Reported measurements

When Nb0.21Re0.16Zr0.2Hf0.23Ti0.2 is measured, the Sommerfeld coefficient is 5.7 mJ/(mol K²).